Simulation summary

At the r2SCAN meta-GGA level, double perovskite Sr2DyNbO6 shows a unit cell volume of 281.8 Å³, a number of atoms in the cell of 20 and a volume per atom of 14.09 Å³. According to DFT (PBEsol), TiNbRu2 [P4/mmm, #123] has a volume of the unit cell (Z = 1) of 58.96 Å³ and a volume per atom of 14.74 Å³. At the r2SCAN meta-GGA level, InGa4P5 [I-4, #82] shows a volume of the unit cell of 424.9 Å³ and a number of atoms in the cell of 20. According to PET-OMAD-S+D3(BJ) (machine-learned potential), WMoS3Se [Cm] has a volume of the conventional unit cell of 203.3 Å³ and a number of formula units Z of 2. At the r2SCAN meta-GGA level, Cu12Fe17RuO40 [C2/m, #12] shows a volume of the conventional unit cell of 1466 Å³ and a number of atoms in the cell of 140. At the r2SCAN+rVV10 level, ScTi2Se6 [C2/m] shows a unit-cell volume of 407.9 Å³ and a number of formula units Z of 2. At the DFT (PBEsol) level, Mg4SSeTe2 [P3m1, #156] shows a unit cell volume of 228.5 Å³ and a number of atoms in the cell of 8. According to r2SCAN meta-GGA, TiNiSi4 [R-3m, #166] has a conventional cell volume (hexagonal axes) of 263.0 Å³ and a number of formula units Z of 3. According to r2SCAN+rVV10, Cs6BrCl [Fm-3m] has a unit-cell volume (32 atoms) of 2790 Å³. At the r2SCAN meta-GGA level, MnNi2Zn4 [R-3m] shows a cell volume (hexagonal axes) of 269.5 Å³ and a number of formula units Z of 3. At the r2SCAN meta-GGA level, C14 HfFe2 shows a unit cell volume of 174.4 Å³, a number of atoms in the cell of 12 and a volume per atom of 14.53 Å³. According to r2SCAN meta-GGA, Ti5Ni6Cu [Immm, #71] has a unit cell volume (Z = 2) of 311.9 Å³ and a volume per atom of 13.00 Å³. According to DFT-LDA, chalcopyrite silver gallium disulfide has a volume of the conventional unit cell (Z = 4) of 327.6 Å³. At the rMS-RPBEl level, CoPdAgIn [Pmmm] shows a conventional cell volume of 64.27 Å³ and a number of atoms in the cell of 4. According to r2SCAN+rVV10, Ni2TaTe2 [Pnma, #62] has a volume of the conventional unit cell of 395.4 Å³ and a number of atoms in the cell of 20. At the SevenNet-0 (machine-learned potential) level, BaCaPBr [R-3m, #166] shows a volume of the conventional unit cell (hexagonal axes, 24 atoms) of 822.9 Å³. According to r2SCAN+rVV10, K15Bi17O32 [C2, #5] has a volume of the conventional unit cell of 2368 Å³, a number of atoms in the cell of 128 and a volume per atom of 18.50 Å³. At the r2SCAN meta-GGA level, Sc3Zn3N [Fd-3m, #227] shows a cell volume V of 1726 Å³, a number of formula units Z of 16 and a volume per atom of 15.41 Å³. At the r2SCAN+rVV10 level, Pt3BrCl5 [P1] shows a volume of the unit cell (9 atoms) of 209.1 Å³. At the PET-MAD-S 1.6+D3(BJ) (machine-learned potential) level, NaCu2PSe4 [I-42m, #121] shows a volume of the unit cell of 349.6 Å³ and a number of formula units Z of 2. According to DFT-LDA, SbGa3P2As2 [Cm, #8] has a unit cell volume of 349.1 Å³, a number of formula units Z of 2 and a volume per atom of 21.82 Å³. According to r2SCAN+rVV10, K2CuGaCl6 [Fm-3m, #225] has a cell volume (Z = 4) of 911.2 Å³ and a volume per atom of 22.78 Å³. According to r2SCAN+U, K3W2Cl9 (tripotassium nonachloroditungstate) [R3, #146] has a cell volume V (hexagonal axes) of 1159 Å³, a number of formula units Z of 3 and a volume per atom of 27.60 Å³. At the DFT (PBEsol) level, Li2AuAl3 [P3m1, #156] shows a cell volume V of 93.54 Å³, a number of formula units Z of 1 and a volume per atom of 15.59 Å³.